Computed values

I4/mmm NbGa3(112) on Cmc21 MoP2(010) / r2SCAN+rVV10 / ideal work of separation (W$_{sep}$) 1.78 J m⁻² / closest atomic contact across the interface 2.32 angstrom / work function difference (film minus the substrate) -0.58 eV
Ce(HCO$_2$)$_3$ in R3m / r2SCAN+U / rigidity modulus 29.6 GPa / Young modulus 78.7 GPa / Poisson ratio 0.33 / density 3.36 g/cm3 / inverse volume compressibility 77.9 GPa / A^U 0.48